Simulation summary

r²SCAN+rVV10 gives Sb(0001) in contact with WB(110) a work of separation of 1.05 J/m², a work of adhesion (at most twice the metal's surface energy) of 0.60 J/m², a contact angle of 0 degrees and a spacing of 2.29 Å.
r²SCAN+rVV10 predicts that Ni(001) on ZrO2(−111) (baddeleyite structure) (remark: this method failed a lab check: a work of adhesion's change between two substrates) has a work of separation of 1.63 J/m², a work of adhesion (at most twice the metal's surface energy) of 1.63 J/m² and a contact angle of 116 degrees. In the lab, Ni on ZrO2 shows a work of adhesion of 0.9 J/m² (liquid metal).
r²SCAN+rVV10 predicts that Ru(0001) in contact with diamond-structured C(001) (remark: this method failed its lab check) has a work of separation of 4.09 J/m², a work of adhesion (at most twice the metal's surface energy) of 4.09 J/m² and a contact angle of 75 degrees.
r²SCAN+rVV10 gives the Cu2GeTe3(010) [Imm2]/InSe(0001) [P-6m2] interface, coincidence cell 2 (remark: this method failed a lab check: work of separation) a work of separation of 0.218 J/m².
r²SCAN+rVV10 gives the Ag(100) [Fm-3m]/Ni3Se2(10-11) [R32] interface a work of separation of 1.45 J/m², a shortest distance across of 2.71 Å and a contact potential of -0.274 eV.
r²SCAN+rVV10 gives the SrGa4(112) [I4/mmm]/NdMg2(100) [Fd-3m] interface a work of separation of 1.91 J/m², a shortest distance across of 2.77 Å and a contact potential of 0.78 eV.
r²SCAN+rVV10 predicts that the Pb(111) [Fm-3m]/MoS2(0001) [P63/mmc] interface (remark: this method failed a lab check: work of separation) has a work of separation of 0.436 J/m².
r²SCAN+rVV10 predicts that R-3 La4Ti3O12(01-12) on P42/mnm TiO2(101) has a work of separation of 1.79 J/m², a shortest distance across of 1.82 Å and an interface dipole of -2.71 eV.
r²SCAN+rVV10 gives the Cr(110) [Im-3m]/MnBi(10-10) [P63/mmc] interface a work of separation of 2.16 J/m², a shortest distance across of 2.76 Å and a contact potential of 0.21 eV.
r²SCAN+rVV10 predicts that the CaZrO3(010) [Pnma]/Bi2OS2(001) [P4/nmm] interface has a work of separation of 1.15 J/m², a shortest distance across of 2.78 Å and an interface dipole of -0.435 eV.
r²SCAN+rVV10 gives the Co(0001) [P63/mmc]/GaSb(110) [F-43m] interface (remark: this method failed a lab check: work of separation) a work of separation of 1.96 J/m².
r²SCAN+rVV10 gives the YScO3(001) [Pnma]/Ag2SO4(011) [Fddd] interface a work of separation of 1.43 J/m², a shortest distance across of 2.21 Å and an interface dipole of 0.451 eV.
r²SCAN+rVV10 predicts that the MgF2(110) [P42/mnm]/AlN(10-10) [P63mc] interface has a work of separation of 1.59 J/m², a shortest distance across of 1.79 Å and an interface dipole of 0.248 eV.
r²SCAN+rVV10 gives P-3m1 Tm2O2S(0001) on R3m InSe(0001) a work of separation of 0.28 J/m², a shortest distance across of 3.17 Å and an interface dipole of 0.01 eV.
r²SCAN+rVV10 predicts that Fm-3m Ca(111) on P63/mmc V2GaC(0001) has a work of separation of 2.26 J/m², a shortest distance across of 2.92 Å and a contact potential of -1.67 eV.
r²SCAN+rVV10 gives the CaZrO3(010) [Pnma]/BaTiO3(100) [P4mm] interface a work of separation of 2.94 J/m², a shortest distance across of 1.91 Å and an interface dipole of -2.13 eV.
r²SCAN+rVV10 gives the CaAg(010) [Cmcm]/Cu2ZnSiS4(010) [Pmn21] interface (remark: this method failed a lab check: work of separation) a work of separation of 0.882 J/m².
r²SCAN+rVV10 gives a bilayer of TaNi2S2 (remark: this method failed a lab check: work of separation) a work of separation of 0.383 J/m².
r²SCAN+rVV10 gives Cmcm La3TaO7(110) on F-43m BeTe(111)B, fit 2 a work of separation of 1.97 J/m², a shortest distance across of 1.48 Å and an interface dipole of -3.24 eV.
r²SCAN+rVV10 predicts that the TiGe2(111) [Fddd]/NaN3(11-20) [R-3m] interface, coincidence cell 2 (remark: this method failed a lab check: work of separation) has a work of separation of 0.316 J/m².
r²SCAN+rVV10 predicts that the AlN(10-10) [P63mc]/CuGaO2(11-20) [R-3m] interface has a work of separation of 3.16 J/m², a shortest distance across of 1.82 Å and an interface dipole of 0.942 eV.
r²SCAN+rVV10 gives the TaSb2(001) [C2/m]/As2S3(010) [P21/c] interface (remark: this method failed a lab check: work of separation) a work of separation of 2.29 J/m².
r²SCAN+rVV10 gives the FeCo(110) [Pm-3m]/Si3N4(10-10) [P31c] interface (remark: this method failed a lab check: work of separation) a work of separation of 2.37 J/m².
r²SCAN+rVV10 predicts that the FeAs2(010) [Pnnm]/ZnO(11-20) [P63mc] interface has a work of separation of 0.989 J/m², a shortest distance across of 1.81 Å and an interface dipole of 0.340 eV.
r²SCAN+rVV10 gives Fddd Sc2S3(001) on Fd-3m Si(110) a work of separation of 1.44 J/m², a shortest distance across of 2.25 Å and an interface dipole of -1.00 eV.
r²SCAN+rVV10 gives Nb(110) in contact with tetragonal zirconia-structured HfO2(101) (remark: this method failed a lab check: a work of adhesion's change between two substrates) a work of separation of 2.03 J/m², a work of adhesion (at most twice the metal's surface energy) of 2.03 J/m² and a contact angle of 100 degrees.
r²SCAN+rVV10 predicts that Bi(0001) in contact with Al-terminated Nb2AlC(0001) has a work of separation of 1.09 J/m², a work of adhesion (at most twice the metal's surface energy) of 0.62 J/m², a contact angle of 0 degrees and a spacing of 2.46 Å.
r²SCAN+rVV10 predicts that Na(110) in contact with polar orthorhombic hafnia-structured HfO2(100) (remark: this method failed a lab check: a work of adhesion's change between two substrates) has a work of separation of 0.88 J/m², a work of adhesion (at most twice the metal's surface energy) of 0.53 J/m² and a contact angle of 0 degrees.
r²SCAN+rVV10 predicts that the PbTe(110) [Fm-3m]/CdZnTe2(100) [P-4m2] [zincblende (110)] interface, coincidence cell 3 has a work of separation of 0.721 J/m², a shortest distance across of 2.85 Å and an interface dipole of -0.379 eV.
r²SCAN+rVV10 gives a bilayer of Au2S (remark: this method failed a lab check: work of separation) a work of separation of 0.36 J/m².
r²SCAN+rVV10 gives the LaInO3(001) [Pnma]/PbS(110) [Fm-3m] interface a work of separation of 1.14 J/m², a shortest distance across of 2.43 Å and an interface dipole of -0.621 eV.
r²SCAN+rVV10 predicts that the Zr5Te4(100) [I4/m]/RuO2(100) [P42/mnm] interface has a work of separation of 3.10 J/m², a shortest distance across of 1.93 Å and a contact potential of -2.33 eV.